Calculated properties

Compound	Symmetry	Method	Result
Al₃P₂Sb	P3m1, No. 156	PET-OMat-S (machine-learned potential)	unit cell volume (6 atoms) 142.0 Å³
CuAu-I-type MnPd	-	r²SCAN	unit cell volume 29.38 Å³; number of formula units Z 1
ferroelectric LiNbO3	R3c	AM05	unit cell volume (hexagonal axes) 317.9 Å³; number of formula units Z 6
Mg₂Hg₂S₂SeTe	Cm, No. 8	HISS	unit cell volume 434.1 Å³; number of formula units Z 2; volume per atom 27.13 Å³